Pt12AgSb3 in P4/mmm by r²SCAN -> V/N 16.4 A^3/atom
Hf2TiCN in R3m by vdW-DF-cx (remark: doubtful: it includes the strain energy of another functional's geometry) -> enthalpy of formation -1.33 eV per atom